[r2SCAN with HSE06 band edges] ordered GaAs0.875P0.125 in F-43m, #216, As_{i} center, under the most favorable growth conditions for the defect: defect formation energy at mid-gap = 3.47 eV